First-principles data

MACE-MPA-0 (machine-learned potential) run on tetragonal GePd4Si (#123) finished: cell volume V = 97.69 Å³, number of formula units Z = 1, volume per atom = 16.28 Å³
PBE+D2 run on beta-AsLiSe2 finished: cell volume V = 331.2 Å³, number of atoms in the cell = 16
HSE run on orthorhombic GaInMn (#38) (remark: doubtful) finished: cell volume V = 256.3 Å³, number of formula units Z = 4
MACE-MPA-0 (machine-learned potential) run on trigonal Fe2Ni (#164) finished: cell volume V = 34.94 Å³, number of atoms in the cell = 3
r2SCAN+rVV10 run on orthorhombic CsCuLu2Se3Te (#63) finished: cell volume V = 869.8 Å³, number of atoms in the cell = 32
PET-OMat-S (machine-learned potential) run on PtIrGeSi (P4mm) finished: cell volume V = 60.70 Å³, number of formula units Z = 1
PET-OMAD-S+D3(BJ) (machine-learned potential) run on monoclinic sulfur (S) (#14) finished: cell volume V (36 atoms) = 791.6 Å³, volume per atom = 21.99 Å³
r2SCAN+U run on monoclinic O7P2V (#4) finished: cell volume V = 251.6 Å³, number of formula units Z = 2
r2SCAN+rVV10 run on 2H-molybdenum diselenide (#194) finished: cell volume V (Z = 2) = 123.9 Å³
SG4 run on gamma-tellurium dioxide finished: cell volume V = 181.2 Å³, number of formula units Z = 4
GGA-PBEsol run on CaLaAgSe3 (P21/m) finished: cell volume V (12 atoms) = 301.6 Å³, volume per atom = 25.13 Å³
BKS (force field) run on SiO2 (P6222) finished: cell volume V (Z = 3) = 124.3 Å³
HSE run on tetragonal OSb2Yb4 (#139) finished: cell volume V = 345.3 Å³, number of atoms in the cell = 14
GGA-PBEsol run on layered perovskite MoO4Sr2 finished: cell volume V = 192.3 Å³, number of atoms in the cell = 14
MACE-MPA-0 (machine-learned potential) run on BiSbIn2O6 (R3) finished: cell volume V (hexagonal axes) = 462.2 Å³, number of formula units Z = 3
MACE-MPA-0 (machine-learned potential) run on orthorhombic AsB4NSb2 (#38) finished: cell volume V = 226.8 Å³, number of atoms in the cell = 16